Calculated properties

We ran DFT-PBE on HfGe2O6 (P-31m) and found that its unit cell volume (9 atoms) is 96.21 Å³.
We ran DFT (r2SCAN) on Al2 N1 O1 Sc6 (No. 225) and found that its unit-cell volume (Z = 4) is 675.5 Å³.
When WC-type VN (P-6m2) is calculated with LAK, the cell volume V is 17.48 Å³ and the number of formula units Z is 1.
We ran revPBE+D3 on Al1 B1 P2 (No. 115) and found that its unit cell volume is 63.39 Å³, its number of atoms in the cell is 4 and its volume per atom is 15.85 Å³.